Q: What does r2SCAN with HSE06 band edges give for a Li-on-Mg substitution in antifluorite magnesium germanide?
A: The (0/-) charge transition level above the VBM is 0.02 eV and the (0/-) charge transition level below the CBM is 0.49 eV.

Task: estimate the r2SCAN with HSE06 band edges result for a Mn-on-Sb substitution in double perovskite Sr<sub>2</sub>YSbO<sub>6</sub>.
Answer: (0/-) charge transition level above the VBM 1.26 eV, (0/-) charge transition level below the CBM 4.51 eV, (-/2-) charge transition level above the VBM 4.27 eV, (-/2-) charge transition level below the CBM 1.50 eV, (2-/3-) charge transition level above the VBM 4.98 eV and (2-/3-) charge transition level below the CBM 0.79 eV